{"compound": "PaZrTc₂", "space_group": "Fm3̄m, #225", "method": "r2SCAN, quasi-harmonic to first order, at constant pressure", "heat capacity at constant pressure at 300 K by r2SCAN [J/(mol K)]": 99.2}
{"compound": "TcCdB₄", "space_group": "Pbam, #55", "method": "r2SCAN, quasi-harmonic to first order, at constant pressure, with the electrons' part, if any", "heat capacity at constant pressure at 300 K by r2SCAN [J/(mol K)]": 104.4}
{"compound": "filled skutterudite LaOs₄P₁₂", "space_group": "Im3̄, #204", "method": "r2SCAN, quasi-harmonic to first order, at constant pressure, with the electrons' part, if any", "heat capacity at constant pressure at 300 K by r2SCAN [J/(mol K)]": 367}
{"compound": "Li₃Br₂Cl", "space_group": "P3̄m1, #164", "method": "r2SCAN, quasi-harmonic to first order, at constant pressure", "heat capacity at constant pressure at 300 K by r2SCAN [J/(mol K)]": 157.8}
{"compound": "half-Heusler TaFeSb", "method": "r2SCAN, quasi-harmonic to first order, at constant pressure", "heat capacity at constant pressure at 300 K by r2SCAN [J/(mol K)]": 69.6}
{"compound": "half-Heusler ZrCoSb", "method": "r2SCAN, quasi-harmonic to first order, at constant pressure", "heat capacity at constant pressure at 300 K by r2SCAN [J/(mol K)]": 70.5}
{"compound": "MgRuB", "space_group": "Fddd, #70", "method": "r2SCAN, quasi-harmonic to first order, at constant pressure, with the electrons' part, if any", "heat capacity at constant pressure at 300 K by r2SCAN [J/(mol K)]": 61.5}
{"compound": "LuScPtZn", "space_group": "P4/nmm", "method": "r2SCAN, quasi-harmonic to first order, at constant pressure", "heat capacity at constant pressure at 300 K by r2SCAN [J/(mol K)]": 100.0}
{"compound": "Sr₂CuO₂Cl", "space_group": "R3̄m, #166", "method": "r2SCAN, quasi-harmonic to first order, at constant pressure, with the electrons' part, if any", "heat capacity at constant pressure at 300 K by r2SCAN [J/(mol K)]": 132.6}
{"compound": "Li₂LaIn", "space_group": "Fm3̄m, #225", "method": "r2SCAN, quasi-harmonic to first order, at constant pressure, with the electrons' part, if any", "heat capacity at constant pressure at 300 K by r2SCAN [J/(mol K)]": 94.4}
{"compound": "PrNi2As2", "space_group": "I4/mmm", "method": "r2SCAN, quasi-harmonic to first order, at constant pressure, with the electrons' part, if any", "heat capacity at constant pressure at 300 K by r2SCAN [J/(mol K)]": 123.5}
{"compound": "BaTb₂CoO₅", "space_group": "Immm, #71", "method": "r2SCAN, quasi-harmonic to first order, at constant pressure, with the electrons' part, if any", "heat capacity at constant pressure at 300 K by r2SCAN [J/(mol K)]": 193.5}